DFT results

Compound	Symmetry	Case	Theory	Result
NbZrW₂C₄	P2/m	on the lattice of HfZrW2C4	r2SCAN	average distance from each atom to its closest neighbor 2.222 Å; mean distance d_avg of the 6 nearest atoms from the Nb site 2.274 Å
NbV4Ir	F-43m	on the lattice of NbV4Co	r2SCAN	average distance from each atom to its closest neighbor 2.601 Å; mean distance d_avg of the 16 nearest atoms from the Ir site 2.919 Å